DFT results

Q: What does r2SCAN+U give for CrCoTeO₆ (P-31c, trigonal)?
A: The energy above the convex hull is 72 meV per atom, the DOS at the Fermi level is 0.27 per eV per atom, the unrenormalised electronic heat capacity coefficient is 5.67 mJ/(mol K²), the D_calc is 5.77 g/cm³ and the E_form (SOC) is -1.467 eV/atom.